Simulation summary

Formula & Theory & Remark & Calculated gate dielectric bandgap [eV] \\
\hline
amorphous Ca0.7Ga0.3O0.99N0.11 on Ge & dielectric-dependent PBE0 & a learned potential made the glass; this method failed its lab check & 4.334 \\
amorphous Zr$_{0.8}$Hf$_{0.2}$O$_2$ on a monolayer MoTe$_2$ substrate & dielectric-dependent PBE0 & a learned potential made the glass; this method failed its lab check & 5.524 \\
amorphous Al$_{0.8}$Zr$_{0.2}$O$_{1.16}$N$_{0.29}$ on a 4H-SiC substrate & dielectric-dependent PBE0 & a learned potential made the glass & 5.594 \\
amorphous ZrO$_2$ on a 4H-SiC substrate & dielectric-dependent PBE0 & a learned potential made the glass & 5.448 \\
amorphous Sc$_2$O$_3$ on a monolayer MoSe$_2$ substrate & dielectric-dependent PBE0 & a learned potential made the glass; this method failed its lab check & 5.777 \\
amorphous Hf$_{0.5}$Si$_{0.5}$O$_{1.71}$N$_{0.19}$ on a GaN substrate & dielectric-dependent PBE0 & a learned potential made the glass & 6.349 \\
amorphous Y0.6La0.4O1.5 on 4H-SiC & dielectric-dependent PBE0 & a learned potential made the glass & 5.336 \\
amorphous Er0.7Hf0.3O1.65 on 3C-SiC & dielectric-dependent PBE0 & a learned potential made the glass; this method failed its lab check; 4f levels left out & 6.021 \\